When the (1 1 0) surface of orthorhombic Ba5Nb2O10 (space group Cmc21, #36) (outermost layer half a plane of Ba4O2, subsurface O) is calculated with r²SCAN, the height of occupied surface states above the valence-band maximum (VBM) is 0.31 eV and the direction-averaged surface stress (tensile positive) is 0.6 N/m.

When the (01-12) surface of rhombohedral Sr2Zr7O16 (space group R-3, #148) (outermost layer O, subsurface O, O, Zr and Sr) is calculated with r²SCAN, the height of occupied surface states above the valence-band maximum (VBM) is 0.78 eV, the unoccupied surface-state depth (E_c − E_ss) is 0.27 eV and the direction-averaged surface stress (tensile positive) is 1.1 N/m.